DFT results

compound	method	temperature coefficient of the valence band edge at 300 K (fixed lattice) [meV/K]	shift of the valence band top due to zero-point vibrations in a fixed cell [meV]	fixed-lattice ΔE_VBM(300 K) [meV]
t-tellurium	r2SCAN meta-GGA	-0.01	4	0.00